Computed values

Calculations on In₂MgSe₂S₂ (space group R-3m) with r2SCAN+rVV10 yield an exfoliation energy per unit area of 15.6 meV/Å^2, an E_exf per atom of 31 meV per atom, a single-layer ionization energy (IE) of 6.01 eV and a depth of the monolayer conduction band minimum below the vacuum level of 4.03 eV. Calculations on IrNiBa₂ (space group R3m) with r2SCAN+rVV10 yield an exfoliation energy per unit area of 36.5 meV/Å^2, an E_exf per atom of 143 meV per atom, a N(EF) of the monolayer of 0.53 per eV per atom, a monolayer work function of 2.79 eV and a M_tot (monolayer) of 0.56 μB per formula unit.